Computed values

With DFT (r2SCAN), we obtain for alpha-PbO2-type tin dioxide a theoretical density of 7.03 g/cc, a decomposition energy ΔEd (compound minus competing phases) of 17 meV per atom and an E_coh of 4.83 eV/atom. Measurements on SnO2 (P42/mnm) find a cohesive energy of 1381.1 kJ/mol (atomisation enthalpy at 298 K). Measurements on SnO2 (cassiterite, P42/mnm) find a density of 7 g/cm³ (synthetic).

With r2SCAN+rVV10, we obtain for melt-quenched amorphous Hf₀.₆₃Si₀.₃Zr₀.₀₇O₂ (remark: a learned potential made the glass) a density (d) of 6.960 g/cc, an elastic modulus of 121.090 GPa, a mean number of nearest neighbours around a cation of 5.605, an average nearest-neighbor bond length of 2.008 Å and a formation energy per atom of -3.464 eV/atom.

With DFT (r2SCAN), we obtain for SrIn2O4 in Pnma a theoretical density of 6.81 g/cc, a decomposition energy ΔEd (compound minus competing phases) of -65 meV per atom and an E_coh of 4.79 eV/atom.

Calculations on orthorhombic WSeF₂ in Pnnm, no. 58 with r2SCAN+U+rVV10 yield a theoretical density of 7.50 g/cc and a decomposition energy ΔEd (compound minus competing phases) of 48 meV per atom.

With r2SCAN+rVV10, we obtain for amorphous Ta73Hf19Nb8 oxide (remark: a learned potential made the glass) a density (d) of 7.555 g/cc, an elastic modulus of 105 GPa, a mean number of nearest neighbours around a cation of 5.84, an average nearest-neighbor bond length of 1.997 Å and a formation energy per atom of -3.12 eV/atom.

Calculations on orthorhombic intermetallic NbGa₂ in Fddd, no. 70 with DFT (r2SCAN) yield a theoretical density of 7.79 g/cc, a decomposition energy ΔEd (compound minus competing phases) of 207 meV per atom, an E_coh of 4.21 eV/atom and a total DOS at the Fermi energy of 0.80 per eV per atom.

Calculations on melt-quenched amorphous Ti₀.₅₉Ba₀.₂₄Ta₀.₁₇O₁.₈₄₅ with r2SCAN+rVV10 (remark: a learned potential made the glass) yield a density (d) of 5.157 g/cc, an elastic modulus of 88.777 GPa, a mean number of nearest neighbours around a cation of 6.310, an average nearest-neighbor bond length of 2.241 Å and a formation energy per atom of -3.319 eV/atom.

Calculations on chalcopyrite CdGeAs2 in I-42d with r2SCAN+rVV10 yield a theoretical density of 5.58 g/cc, a decomposition energy ΔEd (compound minus competing phases) of -15 meV per atom and an E_coh of 3.01 eV/atom. In experiments on CdGeAs2 (I-42d), the density is 5.6 g/cm³ (chalcopyrite, pycnometric).

Calculations on tetragonal strontium vanadium nitride (SrV₄N₄) in I4/m, no. 87 with DFT (r2SCAN) yield a theoretical density of 5.78 g/cc, a decomposition energy ΔEd (compound minus competing phases) of 81 meV per atom, an E_coh of 5.59 eV/atom and a total DOS at the Fermi energy of 0.62 per eV per atom.

Calculations on amorphous Ge27Sb18Te55 with r2SCAN+rVV10 (remark: a learned potential made the glass) yield a mass per unit volume of 5.62 g/cc.

Calculations on cubic bismuth antimonide (BiSb) in Fm3̄m, no. 225 with r2SCAN+rVV10 yield a theoretical density of 8.70 g/cc, a decomposition energy ΔEd (compound minus competing phases) of 53 meV per atom, an E_coh of 2.63 eV/atom and a total DOS at the Fermi energy of 0.30 per eV per atom. When BiSb (R-3m) is measured, the density is 8.392 g/cm³ (284.15 K, specific gravity of Bi-Sb alloy).

Calculations on melt-quenched amorphous Si₀.₈B₀.₂OxNy (N/(N+O) = 0.72) with r2SCAN+rVV10 (remark: a learned potential made the glass) yield a density (d) of 2.783 g/cc, an elastic modulus of 192.481 GPa, a mean number of nearest neighbours around a cation of 3.807, an average nearest-neighbor bond length of 1.671 Å and a formation energy per atom of -1.474 eV/atom.